At the r²SCAN level, Al3CrS6 [R3] (at 300 K) shows a frequency ω at which the normalized cumulative κ_L reaches 50% of 83 cm^-1 and a frequency ω at which the normalized cumulative κ_L reaches 90% of 181 cm^-1.
According to r²SCAN, trigonal SrGeWO6 [P312] (at a temperature of 300 K) has a frequency ω at which the normalized cumulative κ_L reaches 50% of 51 cm^-1 and a frequency ω at which the normalized cumulative κ_L reaches 90% of 137 cm^-1.
At the r²SCAN level, cubic HfAuGa [F-43m] (at a temperature of 600 K) shows a frequency ω at which the normalized cumulative κ_L reaches 50% of 46 cm^-1 and a frequency ω at which the normalized cumulative κ_L reaches 90% of 101 cm^-1.
At the r²SCAN level, SD-Li2PO2N (at a temperature of 600 K) shows a frequency ω at which the normalized cumulative κ_L reaches 50% of 109 cm^-1 and a frequency ω at which the normalized cumulative κ_L reaches 90% of 340 cm^-1.
At the r²SCAN level, monoclinic GdNbO4 [P2/c] (at a temperature of 600 K) shows a frequency ω at which the normalized cumulative κ_L reaches 50% of 71 cm^-1 and a frequency ω at which the normalized cumulative κ_L reaches 90% of 379 cm^-1.
According to r²SCAN+rVV10, trigonal InSiS3 [P-31m] (at a temperature of 600 K) has a frequency ω at which the normalized cumulative κ_L reaches 50% of 37 cm^-1 and a frequency ω at which the normalized cumulative κ_L reaches 90% of 87 cm^-1.
According to r²SCAN, rhombohedral ZnGeF6 [R-3] (at a temperature of 300 K) has a frequency ω at which the normalized cumulative κ_L reaches 50% of 62 cm^-1 and a frequency ω at which the normalized cumulative κ_L reaches 90% of 140 cm^-1.
According to r²SCAN+rVV10, monoclinic Ge2P2S6 [Pc] (at a temperature of 300 K) has a frequency ω at which the normalized cumulative κ_L reaches 50% of 29 cm^-1 and a frequency ω at which the normalized cumulative κ_L reaches 90% of 71 cm^-1.